## Nb3Mo3SnSi (No. 146)
DFT-r2SCAN results
volume-specific absorption cross-section σ_abs/V of a small sphere in H₂O (400–700 nm): 9.3 μm²/μm³
volume-specific absorption cross-section σ_abs/V of a small sphere in H₂O (700–1350 nm): 3.4 μm²/μm³

## BaSm2CuO5 (Pnma)
r²SCAN+U results
Ba 5p electron count per atom (filled states): 5.9
centroid of the occupied Ba 5p PDOS (E_VBM = 0): -11.11 eV
Sm 5d electron count per atom (filled states): 1.3
centroid of the occupied Sm 5d PDOS (E_VBM = 0): -2.53 eV
Cu 3d electron count per atom (filled states): 9.2
centroid of the occupied Cu 3d PDOS (E_VBM = 0): -3.47 eV